First-principles data

Task: estimate the DFT (r2SCAN) result for Ti3GeC (Cmcm).
Answer: bulk modulus K 167 GPa

Q: What does DFT (r2SCAN) give for Zn11RhY (C2/m)?
A: The dip position in the reflection spectrum is 430 nm and the reflectivity at the bottom of the spectral dip is 54 %.

Q: What does DFT (PBEsol) give for Ti6Sc2O (P-3m1)?
A: The calculated band gap Eg is 0.00 eV.

Q: What does MACE-MPA-0 (machine-learned potential) give for Pd4AgHg4 (I4/mmm) (remark: doubtful: the cell and its end members may not have kept one structure)?
A: The Hg4Ag5–Hg4Pd5 mixing energy (I4/mmm endmembers as reference) is -5.022 meV atom⁻¹.

Q: What does rVV10 give for C16H16N2S4 (P-1) (remark: doubtful)?
A: The reciprocal of the direction-averaged inverse hole effective mass is 6.715 mₑ.

Q: What does SG4 give for C10H6O2 (P-1)?
A: The calculated direct band gap is 2.946 eV.

Q: What does DFT (r2SCAN) give for Ba4Ta2O9 (P63/m)?
A: The largest phonon frequency in the Brillouin zone is 803 1/cm, the mean vibrational frequency is 282 1/cm, the Debye temperature ΘD based on the mean phonon frequency ⟨ω⟩ is 540 K, the largest gap in the phonon spectrum is 40 1/cm, the zero-point vibrational energy is 52.4 meV atom⁻¹ and the cV(298 K) is 0.293 kJ/(kg K).

Task: estimate the r2SCAN+rVV10 result for ordered MgAs0.5P3.5 (P1) (remark: doubtful: it includes the strain energy of another functional's geometry).
Answer: MgP4–MgAs4 mixing energy (P21/c endmembers as reference) 11.67 meV atom⁻¹